formula  symmetry  theory  net moment without the 4f moments of Pr [μB per formula unit]  magnetisation without the 4f moments of Pr [T]
rhombohedral K4CePr3S8  R-3m  r²SCAN+rVV10  1  0.026